Computed values

Zr3S (space group P42/n, #86) by r²SCAN -> magnetic moment 0.00 μB/formula unit
NaCu2NbS4 (space group P-42m, #111) by r²SCAN -> magnetic moment 0.00 μB/formula unit
SrSi7P10 (space group P1) by r²SCAN -> magnetic moment 0.00 μB/formula unit
LiTaPd6 (space group P4/mmm) by r²SCAN -> magnetic moment 0.00 μB/formula unit